## PrEr3S6 in P21/m, at 300 K
DFT (r2SCAN) results
cubic anharmonic force as a percentage of the harmonic force at classical thermal displacements: 17
4ph percentage of the scattering rate of heat-carrying modes: 4
wave-like tunneling share of κL in percent: 6

## AgBi5S8 (silver bismuth sulfide) in F-43m, No. 216
r2SCAN+rVV10 results
remark: has imaginary modes
lowest phonon frequency ω_min (imaginary shown as negative): -10 cm^-1
highest phonon frequency ω_max: 314 cm^-1

## SnB2O3F2 in P31m, O vacancy
r2SCAN+rVV10 with HSE06 band edges results
remark: further charges may be stable
ZPL position for hole capture by a center of charge +1: 2.92 eV
reorganization energy for hole capture by the q = +1 defect: 1.73 eV
mean phonon energy ħω for hole capture at q = +1: 70 meV
classical activation energy for non-radiative capture of a hole by the defect with charge +1: 0.21 eV
luminescence peak if a centre of charge +1 captures a hole radiatively: 1.19 eV
full width at half maximum of the emission band at 300 K for hole capture at charge +1: 0.88 eV

## Hf2Ir2Sn intermetallic in P4/mbm, No. 127
DFT (r2SCAN) results
unscreened intraband plasma energy: 2.88 eV
lowest of the three principal unscreened plasma energies: 2.81 eV
lowest plasmon frequency: 14.24 eV
localized surface plasmon resonance quality factor −ε1/ε2 at 633 nm: 0.02
αs (opaque sample): 42 %
visible light transmittance of a 10 nm film: 24 %